Task: estimate the DFT (r2SCAN) result for Ni3Co2Pt (Pm).
Answer: volume of the conventional unit cell 138.7 Å³ and number of formula units Z 2

Task: estimate the DFT (r2SCAN) result for Na2BeB2O5 (P21).
Answer: volume of the conventional unit cell 189.0 Å³, number of formula units Z 2 and volume per atom 9.450 Å³

Q: What does DFT (r2SCAN) give for orthorhombic AlZr3N5 (Pnma)?
A: The volume of the conventional unit cell is 460.4 Å³ and the number of atoms in the cell is 36.

Task: estimate the Stillinger-Weber (force field) result for HgZn4SSe4 (I-4m2).
Answer: volume of the conventional unit cell 464.4 Å³, number of formula units Z 2 and volume per atom 23.22 Å³

Task: estimate the DFT (r2SCAN) result for Mo3GeSi5 (I4mm).
Answer: volume of the conventional unit cell 245.8 Å³ and number of formula units Z 2

Task: estimate the DFT (r2SCAN) result for orthorhombic PbMgCdO4 (Cmc21).
Answer: volume of the conventional unit cell 339.4 Å³, number of atoms in the cell 28 and volume per atom 12.12 Å³

Q: What does DFT (r2SCAN) give for hexagonal KPd3Pb5 (P6/mmm)?
A: The volume of the conventional unit cell (9 atoms) is 239.4 Å³.

Q: What does N12 give for hexagonal ZrNi2Hg3 (P6/mmm)?
A: The volume of the conventional unit cell (Z = 1) is 110.4 Å³.